Computed values

| compound | space group | method | result |
|---|---|---|---|
| PdNi3Au3In3 | P3m1 | DFT (r2SCAN) | volume of the unit cell (Z = 1) 172.7 Å³ |
| tetragonal InB2P3 | I-4m2 | DFT (PBEsol) | volume of the unit cell (Z = 2) 183.7 Å³ |
| NbPt | P4/mmm | PET-OMat-S (machine-learned potential) | volume of the unit cell 33.00 Å³; number of formula units Z 1 |
| rhombohedral InAlO3 | R3 | DFT (PBE) | volume of the unit cell (hexagonal axes, 30 atoms) 348.0 Å³ |
| tetragonal Cd4BeSe5 | I-4 | hybrid DFT (HSE06) | volume of the unit cell (Z = 2) 520.6 Å³; volume per atom 26.03 Å³ |
| SnGeTe2 | P21/m | r2SCAN+rVV10 | volume of the unit cell 242.9 Å³; number of formula units Z 2 |
| orthorhombic Au4S | Cmme | r2SCAN+rVV10 | volume of the unit cell (Z = 32) 3357 Å³ |
| tetragonal TiPtAuCu | I-4m2 | hybrid DFT (HSE06) | volume of the unit cell (Z = 2) 118.2 Å³ |
| tetragonal MgNb2Rh3 | P4/mmm | DFT (r2SCAN) | volume of the unit cell (Z = 1) 92.64 Å³ |
| orthorhombic Zr2Pt3 | Cmcm | DFT (PBEsol) | volume of the unit cell (Z = 4) 350.9 Å³ |
| triclinic CsPb2GaCl8 | P-1 | r2SCAN+rVV10 | volume of the unit cell 344.4 Å³; number of formula units Z 1 |
| Si | - | DFT (PBE) | volume of the unit cell 163.5 Å³; number of atoms in the cell 8; volume per atom 20.44 Å³ |
| monoclinic Ca2Ir2GaAl | C2/c | DFT (r2SCAN) | volume of the unit cell 486.6 Å³; number of atoms in the cell 24; volume per atom 20.27 Å³ |
| tetragonal Nb5W2 | I4/mmm | DFT (r2SCAN) | volume of the unit cell 242.0 Å³; number of atoms in the cell 14 |
| trigonal Pt2AgGa2 | P-3m1 | hybrid DFT (HSE06) | volume of the unit cell (Z = 1) 86.14 Å³ |
| hexagonal ZrN | P6_3/mmc | DFT (r2SCAN) | volume of the unit cell (8 atoms) 98.24 Å³ |
| tetragonal Sn2GeC | P-4m2 | DFT (PBEsol) | volume of the unit cell (Z = 1) 86.46 Å³; volume per atom 21.61 Å³ |
| cubic Y4Po3Te | Pm-3m | DFT (PBEsol) | volume of the unit cell 239.6 Å³; number of formula units Z 1; volume per atom 29.94 Å³ |
| monoclinic Mn2CrBr2Cl4 | P2_1/c | r2SCAN+U+rVV10 | volume of the unit cell 419.6 Å³; number of formula units Z 2 |
| monoclinic InGaSeTe | Cm | PET-OMat-S (machine-learned potential) | volume of the unit cell 643.6 Å³; number of formula units Z 6; volume per atom 26.82 Å³ |
| tetragonal NaLaTi2O6 | P4/mmm | DFT (PBEsol) | volume of the unit cell 115.6 Å³; number of formula units Z 1 |
| monoclinic K2BiHgO4 | C2 | DFT (r2SCAN) | volume of the unit cell (16 atoms) 287.0 Å³; volume per atom 17.94 Å³ |
| monoclinic HgPt2I6 | P2_1/c | r2SCAN+rVV10 | volume of the unit cell 643.9 Å³; number of atoms in the cell 18 |
| low-temperature orthorhombic La2CuO4 | - | MACE-MPA-0 (machine-learned potential) | volume of the unit cell 391.2 Å³; number of atoms in the cell 28 |